Simulation summary

PBE predicts that WRe2B (Pnma) has a volume of the unit cell (Z = 4) of 205.4 Å³.

PET-MAD-S 1.6 (machine-learned potential) predicts that MgPbS2 (P4/mmm) has a volume of the unit cell (Z = 1) of 91.64 Å³.

PET-MAD-S 1.6 (machine-learned potential) gives orthorhombic C1 In4 S1 Se1 (Imma) a volume of the unit cell of 668.6 Å³ and a number of formula units Z of 4.

HSE06 gives monoclinic Ge3 Si1 Sn1 (C2/m) a volume of the unit cell of 488.4 Å³ and a number of formula units Z of 4.

r2SCAN predicts that trigonal hafnium indium nitride Hf6In2N (P-3m1) has a volume of the unit cell (Z = 1) of 175.0 Å³.

r2SCAN predicts that TaRh2 (C2/m) has a volume of the unit cell of 180.0 Å³ and a number of formula units Z of 4.

rev-vdW-DF2 predicts that trigonal vanadium platinum sulfide VPt2S6 (P-3m1) has a volume of the unit cell (9 atoms) of 163.5 Å³.

PET-OMat-S (machine-learned potential) gives Hf3Al3C5 (P63/mmc) a volume of the unit cell (Z = 2) of 263.9 Å³.

GFN1-xTB (tight binding) gives trigonal C1 Ge5 Si5 Sn1 (P3m1) a volume of the unit cell (Z = 1) of 259.0 Å³.

r2SCAN gives orthorhombic AcPt2Pb intermetallic (Pmma) a volume of the unit cell of 197.2 Å³ and a number of atoms in the cell of 8.

r2SCAN+D3(BJ) gives monoclinic Ga2 In2 S3 Se1 (Cm) a volume of the unit cell of 395.9 Å³ and a number of formula units Z of 2.

PBEsol predicts that tetragonal hafnium tungsten nitride HfW2N3 (I4/mmm) has a volume of the unit cell (12 atoms) of 124.6 Å³.

r2SCAN predicts that Y7InO12 (Pm) has a volume of the unit cell (Z = 1) of 255.4 Å³.

r2SCAN gives La2Pd6P (R-3m) a volume of the unit cell (hexagonal axes, 27 atoms) of 500.8 Å³.

r2SCAN+D3(BJ) predicts that bcc Tl has a volume of the unit cell (2 atoms) of 58.15 Å³ and a volume per atom of 29.08 Å³.

SevenNet-0 (machine-learned potential) predicts that Hf2ZrCN2 (P-3m1) has a volume of the unit cell of 73.25 Å³ and a number of formula units Z of 1.